Cu3GeO10P2 (space group P21/m) was studied in r2SCAN, where its isochoric heat capacity (50 K) equals 46 J/(mol K), its isochoric heat capacity (100 K) equals 117 J/(mol K), its isochoric heat capacity (200 K) equals 214 J/(mol K), its isochoric heat capacity (298 K) equals 272 J/(mol K), its isochoric heat capacity (600 K) equals 350 J/(mol K) and its isochoric heat capacity (1000 K) equals 379 J/(mol K).

C4H10N2O10Zn (space group C2/c) was studied in r2SCAN+rVV10, where its isochoric heat capacity (50 K) equals 68 J/(mol K), its isochoric heat capacity (100 K) equals 138 J/(mol K), its isochoric heat capacity (200 K) equals 219 J/(mol K), its isochoric heat capacity (298 K) equals 286 J/(mol K), its isochoric heat capacity (600 K) equals 443 J/(mol K) and its isochoric heat capacity (1000 K) equals 543 J/(mol K).